Simulation summary

rhombohedral CuGePS (R3m), dysprosium-on-copper substitution, under the most favorable growth conditions for the defect by r²SCAN with HSE06 band edges (remark: further charges may be stable) -> midgap formation energy 3.18 eV
double perovskite Sr<sub>2</sub>ScTaO<sub>6</sub> (P2<sub>1</sub>/c), vanadium-on-scandium substitution, under the most favorable growth conditions for the defect by r²SCAN with HSE06 band edges -> midgap formation energy -0.18 eV
monoclinic Ag<sub>2</sub>TeO<sub>3</sub> (P2<sub>1</sub>/c), vacant oxygen site, Wyckoff position 4e at (0.14, 0.61, 0.63), chemical potentials fixed by the host's decomposition products by r²SCAN with HSE06 band edges (remark: further charges may be stable; From another starting structure this defect rearranged the whole cell, so a lower form exists, its energies are upper limits, and its levels may be wrong) -> midgap formation energy 1.73 eV
orthorhombic BaZrF<sub>6</sub> (Cmme), erbium-on-barium substitution, under the most favorable growth conditions for the defect by r²SCAN with HSE06 band edges (remark: further charges may be stable) -> midgap formation energy -0.96 eV
rhombohedral BiAlO<sub>3</sub> (R3c), aluminum interstitial, under the most favorable growth conditions for the defect by r²SCAN with HSE06 band edges (remark: further charges may be stable) -> midgap formation energy 3.84 eV
cubic Ba<sub>2</sub>TiSnO<sub>6</sub> (Fm-3m), titanium antisite on the tin site, under the most favorable growth conditions for the defect by r²SCAN with HSE06 band edges (remark: further charges may be stable) -> midgap formation energy 0.19 eV
orthorhombic CaB<sub>4</sub>O<sub>7</sub> (Pmn2<sub>1</sub>), vacant boron site, 4b site (0.25, 0.82, 0.02), under growth conditions most favorable to the defect by r²SCAN with HSE06 band edges (remark: further charges may be stable) -> midgap formation energy -0.17 eV
orthorhombic SrY<sub>2</sub>S<sub>4</sub> (Cmcm), fluorine-on-sulfur substitution, 4c site at fractional coordinates (0, 0.45, 0.25), growth optimized for forming this defect by r²SCAN+rVV10 with HSE06 band edges -> midgap formation energy -0.54 eV
monoclinic Rb<sub>2</sub>NaAl<sub>6</sub>F<sub>21</sub> (C2), fluorine interstitial, under the most favorable growth conditions for the defect by r²SCAN with HSE06 band edges (remark: By its imaginary polar vibration the perfect crystal would distort at 0 K, and these numbers are for the undistorted form) -> midgap formation energy 1.49 eV